Calculated properties

Q: What does DFT (r2SCAN) give for Pt₂Si₃ in P-4m2?
A: The unit cell volume is 87.90 Å³, the number of formula units Z is 1 and the volume per atom is 17.58 Å³.

Task: estimate the PET-OMat-S (machine-learned potential) result for Ag₂As in P4/nmm.
Answer: unit cell volume (6 atoms) 115.2 Å³

Q: What does DFT (LDA) give for GeSi8C in R3m?
A: The unit cell volume (hexagonal axes) is 534.0 Å³ and the number of formula units Z is 3.

Q: What does DFT (PBEsol) give for Pt₉LiAg₂ in P-3m1?
A: The unit cell volume is 178.7 Å³ and the number of formula units Z is 1.